Simulation summary

chalcopyrite ZnGeN$_2$ by r2SCAN => rms displacement along one axis at 298 K (Zn) 0.070 Å, rms displacement along one axis at 298 K (Ge) 0.055 Å, rms displacement along one axis at 298 K (N) 0.064 Å
Pd$_3$La$_2$Ge$_3$ (Pmmn, no. 59) by r2SCAN => mean Bader charge (La) 1.60 e, mean Bader charge (Pd) -0.71 e, mean Bader charge (Ge) -0.36 e
RhAgO$_3$ (Pmma, no. 51) by r2SCAN => log moment slope with log volume 10.5, hydrostatic bulk modulus 162 GPa
monoclinic HfTe$_3$(001) on yellow TlI(111) by r²SCAN+rVV10 (remark: this method failed a lab check: work of separation) => work of separation 0.274 J/m²
amorphous Co72B23Ta5 by r2SCAN (remark: a learned potential made the glass) => density 9.07 g/cm³
YBi3O4Se2 (Amm2), +0.5% biaxial strain in the (001) plane by r2SCAN => lattice constant a 5.502 Å, lattice constant b 5.502 Å, lattice constant c 12.19 Å, density 8.438 g/cm³, mean distance to the nearest neighbour 2.471 Å, shortest distance from Se to its first shell of neighbours 3.203 Å
FeTi$_4$ (I4/mmm, no. 139) by r2SCAN => mean Bader basin volume (Ti) 14.8 Å³, mean Bader basin volume (Fe) 17.9 Å³
C2H8INS (P21/c) by r²SCAN + SOC => r2SCAN gap with the coupling 4.31 eV
MgBaC$_2$N$_4$ (P2/m, no. 10) by HSE06 => density 3.349 g/cm³, mean distance to the nearest neighbour 1.531 Å, mean distance from Mg to its 6 nearest neighbours 2.311 Å, mean distance from Ba to its 6 nearest neighbours 2.740 Å
Sr$_2$BN$_2$Cl (Pnma, no. 62), at 300 kelvin by r2SCAN => cubic forces at classical thermal displacements percent of harmonic 17, four phonon percent of heat carrying phonons scattering 16, tunnelling percent of conductivity 10
HfCu4Al (F-43m) by r2SCAN => resistivity at 300 K 27.4 μΩ cm
Al$_3$Pd$_2$Ti (P4/mmm, no. 123) by r2SCAN => bulk modulus 149 GPa
Ag4NpO5 (I4/m) by PBEsol+SOC => density of states within about 0.2 eV of the Fermi level 0.350 states/eV per atom
Sn$_2$Na$_3$ (R-3m, no. 166) by Eliashberg theory (on r²SCAN's linear response, with PBEsol's spin-orbit correction) => Sommerfeld coefficient γ in r2SCAN, with any correction for spin-orbit coupling 6.20 mJ/(mol K²), superconducting temperature by anisotropic Eliashberg theory in r2SCAN, with any correction for spin-orbit coupling 1.8 K, electron-phonon coupling λ in r2SCAN, with any correction for spin-orbit coupling 0.62, superconducting temperature by isotropic Eliashberg theory in r2SCAN, with any correction for spin-orbit coupling 1.1 K, London penetration depth without defects in r2SCAN, with any correction for spin-orbit coupling 116 nm, coherence length without defects in r2SCAN, with any correction for spin-orbit coupling 312 nm
PtNi$_5$ (P4/mmm, no. 123) by r2SCAN => colour CIELAB (L*) 87, colour CIELAB (a*) 1, colour CIELAB (b*) 0.00, colour CIELAB (C*) 1
bct In(001) on tetragonal Ga$_2$AsP(100) [zincblende (110)] by r²SCAN+rVV10 (remark: this method failed a lab check: work of separation) => work of separation 0.91 J/m²
CoNb$_2$Sb (P2$_1$/m, no. 11) by PET-OMat-S (machine-learned potential) => bulk modulus 153 GPa
Au(111) on WO$_3$(010) (monoclinic tungsten trioxide type) by r²SCAN+rVV10 => spacing 2.13 Å
CuAg$_4$I$_5$ (P4/n, no. 85) by r2SCAN => electronic permittivity by r2SCAN 5.15
SnY$_2$La (P4/mmm, no. 123) by r2SCAN => mean Bader basin volume (La) 29.2 Å³, mean Bader basin volume (Y) 23.2 Å³, mean Bader basin volume (Sn) 43.8 Å³
ZrSc$_2$Ag$_2$S$_6$ (P-31m, no. 162), at 300 kelvin by r2SCAN => median free path (heat carriers) 2.1 nm, median speed (heat carriers) 2.2 km/s, median lifetime (heat carriers) 0.89 ps
K2F13 (P-1) by r²SCAN shifted to the HSE06 gap => refractive index at long wavelengths 1.53, electronic permittivity 2.36, refractive index at 589 nm 1.58, birefringence at long wavelengths 0.458, birefringence at 589 nm 0.524, Abbe number 16
V4InGeN2 (P-6m2) by r2SCAN => permittivity at 633 nm (ε1) 1.8, permittivity at 633 nm (ε2) 17
Na$_2$N$_2$O$_3$·H$_2$O (Pbcm, no. 57) by r2SCAN => elastic constant (C44) 11.7 GPa, elastic constant (C55) 3.5 GPa, elastic constant (C66) 20.4 GPa